Calculated properties

Q: What does r2SCAN+D3(BJ) give for Sc3Ga2N5 (Immm, #71)?
A: The volume of the conventional unit cell is 211.2 Å³, the number of formula units Z is 2 and the volume per atom is 10.56 Å³.

Q: What does r2SCAN meta-GGA give for Nb3B4 (Immm, #71)?
A: The volume of the conventional unit cell (Z = 2) is 146.3 Å³.

Task: estimate the DFT (PBEsol) result for Fe3Co3Ni2 (Fmmm, #69).
Answer: volume of the conventional unit cell (Z = 4) 342.6 Å³

Task: estimate the r2SCAN+rVV10 result for K5AuO2At2 (Pbam, #55).
Answer: volume of the conventional unit cell 559.2 Å³, number of atoms in the cell 20 and volume per atom 27.96 Å³

Q: What does r2SCAN+D4 give for PNCl2 (Cmc2_1, #36)?
A: The volume of the conventional unit cell is 372.0 Å³ and the number of formula units Z is 4.

Task: estimate the EAM (force field) result for Co3PdNi4 (Pmm2).
Answer: volume of the conventional unit cell 92.62 Å³, number of atoms in the cell 8 and volume per atom 11.58 Å³

Task: estimate the r2SCAN meta-GGA result for VWC2 (R3m).
Answer: volume of the conventional unit cell (hexagonal axes) 232.6 Å³, number of formula units Z 6 and volume per atom 9.690 Å³

Task: estimate the DFT (PBEsol) result for Mg2Hg3Te5 (Imm2, #44).
Answer: volume of the conventional unit cell 680.3 Å³ and number of formula units Z 2

Q: What does r2SCAN meta-GGA give for LaTcSi (Pnma, #62)?
A: The volume of the conventional unit cell (12 atoms) is 236.3 Å³ and the volume per atom is 19.69 Å³.

Q: What does DFT-LDA give for SnMo2S5Se (Cm, #8)?
A: The volume of the conventional unit cell (18 atoms) is 350.2 Å³.

Q: What does HSE06 hybrid DFT give for Zn3MoN4 (P63mc)?
A: The volume of the conventional unit cell (Z = 2) is 194.9 Å³ and the volume per atom is 12.18 Å³.

Task: estimate the DFT (PBE) result for ErGa3 (Pm-3m).
Answer: volume of the conventional unit cell (Z = 1) 76.80 Å³

Task: estimate the r2SCAN meta-GGA result for IrAsTe (P2_13, #198).
Answer: volume of the conventional unit cell 238.9 Å³ and number of atoms in the cell 12

Task: estimate the DFT-LDA result for Mo6PtAg (Pm-3).
Answer: volume of the conventional unit cell (Z = 1) 119.9 Å³

Task: estimate the HSE06+D3(BJ) result for SbNTe (P2_1/c, #14).
Answer: volume of the conventional unit cell (12 atoms) 389.9 Å³

Task: estimate the DFT (PBE) result for face-centered cubic Mo.
Answer: volume of the conventional unit cell (4 atoms) 64.06 Å³

Task: estimate the r2SCAN meta-GGA result for SrCa2BiN3 (C2/m).
Answer: volume of the conventional unit cell 592.5 Å³ and number of formula units Z 4

Q: What does DFT-LDA give for Sc2HfIr2 (P-3m1, #164)?
A: The volume of the conventional unit cell (Z = 1) is 93.87 Å³ and the volume per atom is 18.77 Å³.

Q: What does PET-OMat-S (machine-learned potential) give for Hf3TiMo8 (P-4m2)?
A: The volume of the conventional unit cell is 213.4 Å³ and the number of formula units Z is 1.

Q: What does DFT (PBEsol) give for NaAuSe (P63/mmc)?
A: The volume of the conventional unit cell is 135.6 Å³, the number of formula units Z is 2 and the volume per atom is 22.61 Å³.

Q: What does DFT (PBEsol) give for Mg2InN (P63/mmc)?
A: The volume of the conventional unit cell is 134.9 Å³, the number of atoms in the cell is 8 and the volume per atom is 16.86 Å³.

Q: What does DFT (PBEsol) give for KCrF2Cl2 (P4/mmm) (remark: not the ground state)?
A: The volume of the conventional unit cell (Z = 1) is 116.2 Å³.

Task: estimate the r2SCAN meta-GGA result for MgZr2N3 (I4_1/amd, #141).
Answer: volume of the conventional unit cell (Z = 8) 554.9 Å³

Task: estimate the PET-OMat-S (machine-learned potential) result for InAlSb2 (P-4m2).
Answer: volume of the conventional unit cell 132.8 Å³ and number of atoms in the cell 4